Computed values

zinc-blende ZnSe in F-43m was studied in DFT (PBEsol), where its directionally averaged linear coefficient of thermal expansion (CTE) at 300 K equals 7.044 ppm/K, its heat-capacity-weighted average of the mode Grüneisen parameters at 300 K equals 0.791, its heat capacity at 300 K under constant pressure equals 47.50 J/(mol K) and its entropy at 298.15 K equals 72.46 J/(mol K). Experiment gives it a linear thermal expansion coefficient of 7.6 10⁻⁶/K (300 K), a Grüneisen parameter of 0 (zincblende, low-temperature limit, from thermal expansion), a heat capacity of 48 J/(mol K) (polycrystal, 298 K) and a standard entropy of 72.12 J/(mol K) (298 K, from fit to measured heat capacities, calorimetry).

Within PET-OMAD-S (machine-learned potential), ZnTe (zinc telluride) is found to have a directionally averaged linear coefficient of thermal expansion (CTE) at 300 K of 8.342 ppm/K, a heat-capacity-weighted average of the mode Grüneisen parameters at 300 K of 0.863, a heat capacity at 300 K under constant pressure of 48.36 J/(mol K) and an entropy at 298.15 K of 81.60 J/(mol K). When it is measured, the linear thermal expansion coefficient is 8.2 10⁻⁶/K (300 K), the Grüneisen parameter is 0.07 (zincblende, low-temperature limit, from thermal expansion), the heat capacity is 51 J/(mol K) (sphalerite, 298 K) and the standard entropy is 77.8 J/(mol K) (zincblende, 298 K).